Computed values

At the PET-MAD, harmonic, at constant volume, on a structure that the potential relaxed and DFT didn't level, RuAu3P3 (P-1) shows a harmonic phonon heat capacity at 298 K calculated with a machine-learned potential of 158.9 J/(mol K).